Calculations on In2CoSc3 (P4/mmm) with PBEsol+SOC yield a magnetic moment of 0.34 μB/formula unit.

Calculations on Pt2FeMn (I-4m2) with LDA (VWN) yield a net magnetisation per formula unit of 0.49 μ_B.

With r²SCAN, we obtain for MoZn3 (Pm-3m) a total spin moment per formula unit of 0.00 μB.

With r²SCAN, we obtain for Hg3Cs2F6 (I4/mmm) a net moment of 0.00 μB/formula unit.

With r²SCAN, we obtain for W4Ta5 (I4/mmm) a total magnetic moment of 0.00 μB/formula unit.

Calculations on NbMnRu2 (P4/mmm) with r²SCAN yield a total spin moment per formula unit of 0.00 μB.

With r²SCAN+rVV10, we obtain for PtCoW2Nb4 (R-3m) (remark: another spin order may be lower) a net magnetic moment of 1.05 μB per formula unit.

Calculations on ZrGa2F6 (Pnnm) with PBE yield a total magnetic moment of 0.00 μB per formula unit.

With PBE, we obtain for L11 PtCo a magnetic moment per formula unit of 2.18 μB.

Calculations on PuPbAgO5 (C2/c) with r²SCAN+U yield a net magnetic moment of 0.00 μB per formula unit.

Calculations on InNi2Th2 (P4/mbm) with r²SCAN yield a magnetic moment of 0.00 μB per formula unit.

With LDA, we obtain for NbVCa2O6 (P4/mmm) (remark: another spin order may be lower) a magnetic moment of 0.50 μB/formula unit.

Calculations on FeSi (P63/mmc) with MN12-SX (remark: another spin order may be lower) yield a net moment of 2.25 μB/formula unit.

With r²SCAN+U+rVV10, we obtain for FeCsSiO4 (P63) a net moment of 0.00 μB/formula unit.

With PBE, we obtain for Fe3N (P6322) a magnetic moment of 6.13 μB per formula unit.

Calculations on SrLaVO4 (Cc) with r²SCAN+U yield a magnetic moment of 0.00 μB/formula unit.

With HSE06, we obtain for Zn2Ni11O13 (Immm) a net magnetisation per formula unit of 0.00 μ_B.

With r²SCAN, we obtain for Fe4TaHf (F-43m) a magnetic moment per formula unit of 7.4 μB.

Calculations on Ca8Mn6Ti2O23 (Pmm2) with r²SCAN+U yield a total spin moment per formula unit of 0.84 μB.

Calculations on Cu4LiCl5 (I-4) with r²SCAN+rVV10 yield a magnetic moment per formula unit of 0.00 μB.

With r²SCAN+U, we obtain for Co3TiP4O16 (Pm) a net moment of 0.00 μB/formula unit.

Calculations on Mg4YKS6 (R-3m) with HSE06 yield a magnetic moment per formula unit of 0.00 μB.

With HSEsol, we obtain for Cd4Te3Se (Pmm2) a magnetic moment of 0.00 μB per formula unit.

Calculations on YScTi2Ge2 (P4mm) with r²SCAN yield a magnetic moment per formula unit of 0.00 μB.

Calculations on Sn4Cu4LaGd (P4mm) with PBE+U (remark: another spin order may be lower) yield a magnetic moment of 7.15 μB per formula unit.

With r²SCAN+rVV10, we obtain for Ru4SiGe (P-6m2) (remark: another spin order may be lower) a total spin moment of 2.55 μB/formula unit.

Calculations on Ti4ScN4 (I4/m) with PBEsol yield a net moment per formula unit of 0.00 μB.

With revPBE+D3, we obtain for Pd2Si (P-62m) a magnetic moment per formula unit of 0.00 μB.

With r²SCAN, we obtain for Pd2Ni5 (Ibam) a net magnetic moment of 4.53 μB per formula unit.

Calculations on BaSiF6 (R-3) with r²SCAN yield a net moment per formula unit of 0.00 μB.

With r²SCAN, we obtain for Al3Sc2Y3O12 garnet a total magnetic moment of 0.00 μB per formula unit.

Calculations on AgRhSe2 (R3m) with r²SCANh yield a total magnetic moment of 0.00 μB/formula unit.